Simulation summary

Crystal  Space group  Theory  Cv(50 K) [J/(mol K)]  Cv(100 K) [J/(mol K)]  Cv(200 K) [J/(mol K)]  Cv(298 K) [J/(mol K)]  Cv(600 K) [J/(mol K)]  Cv(1000 K) [J/(mol K)]
InRhF6  R-3  r2SCAN  31.2  78.4  136.0  164.0  188.8  195.2
Ag1 Sc1 Te2  P-421m  r2SCAN+rVV10  48.0  78.4  93.2  96.8  99.2  99.6